First-principles data

Formula & Space group & Case & Method & Remark & Result \\
\hline
GaTaO4 & Cmmm & - & DFT-r2SCAN & - & volume 10.9 Å^3/atom \\
Sr₂CaWO₆ & C2/m & - & r²SCAN-L & - & average electron effective mass 1.06 m_0 \\
Cr₂MnGa & Imm2 & - & DFT-r2SCAN & - & E_form -0.07 eV/atom \\
VSbO₂F₆ & P1̄ & conduction electrons & r²SCAN+SOC & The electrons are so heavy that they may hop rather than move in bands, which the calculation assumes & Seebeck coefficient α for a doping density of 1e+18/cm³ at 900 K -804 uV/K; Seebeck coefficient α for a doping density of 1e+19/cm³ at 900 K -605 uV/K; Seebeck coefficient α for a doping density of 1e+20/cm³ at 900 K -406 uV/K; Seebeck coefficient α for a doping density of 1e+21/cm³ at 900 K -204 uV/K \\
PbSnTe₂ & P4/mmm & conduction electrons & HSE06+SOC & - & Seebeck coefficient α for a doping density of 1e+18/cm³ at 600 K -3 uV/K; Seebeck coefficient α for a doping density of 1e+19/cm³ at 600 K -63 uV/K; Seebeck coefficient α for a doping density of 1e+20/cm³ at 600 K -73 uV/K \\
MgAl₈ & I4/mmm & - & DFT-r2SCAN & metallic, and in good metals electrons carry most of the heat & B/G 1.94; longitudinal sound velocity vL 7.25 km s⁻¹; shear wave velocity 4.00 km s⁻¹; mean sound speed 4.46 km s⁻¹; TD 521 K; minimum lattice thermal conductivity κ_min 1.3 W/mK \\
Cu₂InAlS₄ & I4̄2m & - & DFT-r2SCAN & - & cv at 298 K 0.448 J/g·K \\
La2W3Si4 & P21/c & - & DFT-r2SCAN & - & worst-axis resistivity scaling figure of merit ρ0 × λ 58.9 ×10⁻¹⁶ Ω m² \\
La₂RhSi & Amm2 & - & DFT-r2SCAN & - & imaginary part of the interband dielectric function at 3 eV 12; imaginary part of the interband dielectric function at 5 eV 7.9 \\
AlCr₂VO₆ & R3 & - & DFT-r2SCAN & - & volume 9.5 Å^3/atom \\
hexagonal close-packed Lu & - & - & SevenNet-l3i5 (machine-learned potential) & without LO-TO splitting & highest optical phonon frequency at Γ 94 cm^-1 \\
C23H28NO3P & P1 & - & r²SCAN+rVV10 & - & volume 9.0 Å^3/atom \\